Ir2Si (Pnma) was studied in r²SCAN+SOC, where its near-Fermi-level density of states (DOS, window half-width ≈ 0.4 eV) equals 0.460 states/eV per atom.